Computed values

When P-4m2 AlInP2(100) [zincblende (110)] on I4/mmm Ba2ZrO4(001) is calculated with r2SCAN+rVV10 with HSE06 band edges, the valence band offset (AlInP2 relative to Ba2ZrO4) is 1.36 eV and the conduction band offset (AlInP2 relative to Ba2ZrO4) is -1.06 eV. When the zinc oxide (10-10) [P6_3mc]/zinc diphosphide (001) [P4_32_12] interface is calculated with r2SCAN+rVV10 with HSE06 band edges, the valence band offset (ZnO relative to ZnP2) is -1.69 eV and the conduction band offset (ZnO relative to ZnP2) is -1.29 eV. We ran r2SCAN+rVV10 with HSE06 band edges on the barium tritelluride (100) [P-42_1m]/cadmium telluride (111)B [F-43m] interface and found that its valence band offset (BaTe3 relative to CdTe) is -0.30 eV and its conduction band offset (BaTe3 relative to CdTe) is -0.21 eV. We ran r2SCAN+rVV10 with HSE06 band edges on the HZO(001) [P2_1] [ferroelectric hafnia (100)]/GST124(0001) [R-3m] interface and found that its valence band offset (HfZrO4 relative to GeSb2Te4) is -4.04 eV and its conduction band offset (HfZrO4 relative to GeSb2Te4) is 1.45 eV.